Calculated properties

Yb$_{2}$Ge (space group Pnma, no. 62)
functional: r2SCAN
mean interband ε2 from 800 to 2500 nm: 23

Sr$_{3}$Pd$_{4}$P$_{4}$ (space group Pmmm, no. 47)
functional: r2SCAN
mean interband ε2 from 800 to 2500 nm: 18

SrInGa2 (space group Pnma)
functional: r2SCAN
mean interband ε2 from 800 to 2500 nm: 27

La$_{2}$Ag$_{2}$Si$_{3}$ (space group Cmcm, no. 63)
functional: r2SCAN
mean interband ε2 from 800 to 2500 nm: 23

Bi$_{2}$AuO$_{5}$ (space group P4/ncc, no. 130)
functional: r2SCAN
mean interband ε2 from 800 to 2500 nm: 5.5

AgAu$_{2}$Zn (space group Imm2, no. 44)
functional: r2SCAN
mean interband ε2 from 800 to 2500 nm: 29

TiIrGe (space group P$\bar{6}$2c, no. 190)
functional: r2SCAN
mean interband ε2 from 800 to 2500 nm: 26

YScGe (space group P$\bar{6}$2m, no. 189)
functional: r2SCAN
mean interband ε2 from 800 to 2500 nm: 15